{"formula": "Li4CaYb2As2P2", "sg": "Immm, No. 71", "xc": "r2SCAN", "sizes of spin moments (with spin-orbit coupling, Yb) [μB]": 0.13}
{"formula": "MnTaO4", "sg": "P2/c, No. 13", "xc": "r2SCAN+U", "sizes of spin moments (with spin-orbit coupling, Mn) [μB]": 3.32}
{"formula": "NpIr2", "sg": "Fd-3m, No. 227", "xc": "r2SCAN", "sizes of spin moments (with spin-orbit coupling, Np) [μB]": 3.32, "sizes of spin moments (with spin-orbit coupling, Ir) [μB]": 0.21, "net spin moment (with spin-orbit coupling) [μB per formula unit]": 3.26}
{"formula": "stannite Cu2MnSnSe4", "sg": "I-42m", "xc": "r2SCAN", "sizes of spin moments (with spin-orbit coupling, Mn) [μB]": 4.26}
{"formula": "MnNi5Pt6", "sg": "Cmmm, No. 65", "xc": "r2SCAN", "sizes of spin moments (with spin-orbit coupling, Mn) [μB]": 3.89, "sizes of spin moments (with spin-orbit coupling, Ni) [μB]": 0.94, "sizes of spin moments (with spin-orbit coupling, Pt) [μB]": 0.34, "net spin moment (with spin-orbit coupling) [μB per formula unit]": 10.29}
{"formula": "ZnMnSnSe4", "sg": "Imma, No. 74", "xc": "r2SCAN", "sizes of spin moments (with spin-orbit coupling, Mn) [μB]": 4.31}
{"formula": "BaNiAtO6", "sg": "C2", "xc": "r2SCAN+U", "sizes of spin moments (with spin-orbit coupling, Ni) [μB]": 0.99, "net spin moment (with spin-orbit coupling) [μB per formula unit]": 1.00}
{"formula": "Pu2OCl3", "sg": "C2/m, No. 12", "xc": "r2SCAN+U", "sizes of spin moments (with spin-orbit coupling, Pu) [μB]": 4.42}
{"formula": "TiNb2Ir", "sg": "P42/mmc, No. 131", "xc": "r2SCAN", "sizes of spin moments (with spin-orbit coupling, Ti) [μB]": 0.35}
{"formula": "Li4CrVTe2O12", "sg": "P1, No. 1", "xc": "r2SCAN", "sizes of spin moments (with spin-orbit coupling, Cr) [μB]": 2.35, "net spin moment (with spin-orbit coupling) [μB per formula unit]": 3.00}
{"formula": "TlFe(AsO4)2", "sg": "I-4m2, No. 119", "xc": "r2SCAN+U", "sizes of spin moments (with spin-orbit coupling, Fe) [μB]": 4.14}
{"formula": "Tl3NpSb2Te6", "sg": "C2/m, No. 12", "xc": "r2SCAN+rVV10", "sizes of spin moments (with spin-orbit coupling, Np) [μB]": 3.68}